Compound; Space group; Functional; Spin splitting of the valence band [meV]; VB spin-splitting coefficient α [eV Å]; Spin splitting of the conduction band [meV]; Linear spin-splitting coefficient of the conduction band [eV Å]
C12H2F8N2; P21/c, monoclinic; r2SCAN with spin–orbit coupling; 0.00; 0.00; 0.00; 0.00
CsPaI6; R-3m, rhombohedral; r2SCAN with spin–orbit coupling; 0.00; 0.00; 0.00; 0.00